{"formula": "triclinic C6H20CuMnO16", "sg": "P-1, no. 2", "xc": "r²SCAN+U+rVV10", "hole eff. mass (4° from a) [m_e]": 15}
{"formula": "RbSb2", "sg": "C2/m", "xc": "GW (G₀W₀@r²SCAN)", "calculated band gap [eV]": 1.16}
{"formula": "hexagonal Sc3Pd2Al3Ga", "sg": "P-6, no. 174", "xc": "PBEsol+D3(BJ)-ATM", "calculated band gap [eV]": 0.00}
{"formula": "NbW3Mo2", "sg": "Imma", "case": "(001) surface, 9.0 Å film", "xc": "r2SCAN", "mean nearest-neighbour (NN) spacing [angstrom]": 2.674, "vertical distance between the film's topmost and bottommost nuclei [angstrom]": 6.810, "shortest nearest-neighbor distance [angstrom]": 2.643}
{"formula": "monoclinic Zr3Co2Ga4", "sg": "C2/m, no. 12", "xc": "r2SCAN", "worst-axis ρ0λ [×10⁻¹⁶ Ω m²]": 43.0}
{"formula": "Mg2Hf2Zr", "sg": "I4/mmm", "xc": "r2SCAN", "N_5d(EF) of Hf in states/(eV·Hf atom)": 0.94, "N_4d(EF) of Zr in states/(eV·Zr atom)": 0.50}
{"formula": "BaRhIrSi2", "sg": "I-4m2", "xc": "LDA", "DOS near EF (about ±0.2 eV) [states/eV per atom]": 0.269}
{"formula": "tetragonal MnGeO4", "sg": "P4/m, no. 83", "xc": "r2SCAN", "magnetic moment per atom [μ_B/atom]": 0.00}
{"formula": "monoclinic LaCuZn11", "sg": "C2/m, no. 12", "xc": "r2SCAN", "elastic constant C44 [GPa]": 83.0, "elastic constant C55 [GPa]": 52.2, "elastic constant C66 [GPa]": 45.6, "elastic constant C15 [GPa]": 0.4, "elastic constant C25 [GPa]": -0.7, "elastic constant C35 [GPa]": -1.3}
{"formula": "orthorhombic Hf3MoSi2", "sg": "Cmmm, no. 65", "xc": "PBEsol", "lowest ω_opt(Γ) (< 0 if imaginary) [cm-1]": 101.3}
{"formula": "trigonal HfZrPtS6", "sg": "P3m1, no. 156", "xc": "PET-OMAD-S+D3(BJ) (machine-learned potential)", "VRH shear modulus G [GPa]": 37.98, "VRH Young's modulus [GPa]": 93.27, "single-crystal elastic constant C11 [GPa]": 150.7, "single-crystal elastic constant C12 [GPa]": 38.09, "single-crystal elastic constant C13 [GPa]": 25.46, "single-crystal elastic constant C33 [GPa]": 71.54}
{"formula": "tetragonal Ca2Ag2In", "sg": "P4/mbm, no. 127", "xc": "r2SCAN", "n(Ag 4d) per atom summed over filled states": 9.9, "occupied Ag 4d band centre relative to EF [eV]": -5.18, "n(In 5s) per atom summed over filled states": 1.6, "occupied In 5s band centre relative to EF [eV]": -5.22, "n(In 5p) per atom summed over filled states": 3.0, "occupied In 5p band centre relative to EF [eV]": -1.66}
{"formula": "orthorhombic Au8CuIn2(001) surface", "sg": "Immm, no. 71", "case": "d_slab = 17.7 Å", "xc": "PET-MAD-S 1.6 (machine-learned potential)", "surface formation energy [J/m^2]": 0.84}
{"formula": "hexagonal Ta2Zn3Ge", "sg": "P63/mmc, no. 194", "xc": "r2SCAN", "n(Ge 4p) per atom summed over filled states": 3.5, "occupied Ge 4p band centre relative to EF [eV]": -4.62}
{"formula": "tetragonal PdGeRuO6", "sg": "P42nm, no. 102", "xc": "r²SCAN shifted to the HSE06 gap", "refractive index at 589 nm (E ⊥ c)": 3.74, "index of refraction for c-polarized light (589 nm)": 4.25}
{"formula": "monoclinic TaNb", "sg": "P21/m, no. 11", "xc": "TPSS", "calculated band gap [eV]": 0.00}